Calculated properties

formula  symmetry  theory  result
monoclinic Pd5Au5Al2  No. 12  DFT (r2SCAN)  shortest Pd–Al bond length 2.61 Å; shortest Pd–Au bond length 2.73 Å; shortest Au–Al bond length 2.74 Å; first-neighbor distance r(Pd–Pd) 2.83 Å
monoclinic Tl2Cr3Se6  No. 12  DFT (r2SCAN)  shortest Cr–Se bond length 2.52 Å; shortest Tl–Se bond length 3.19 Å
hexagonal ScPdSn  No. 189  DFT (r2SCAN)  shortest Pd–Sn bond length 2.69 Å; shortest Sc–Sn bond length 2.96 Å
Rb2CrI5  Cm  r2SCAN+U+rVV10  shortest Cr–I bond length 2.60 Å; shortest Rb–I bond length 3.84 Å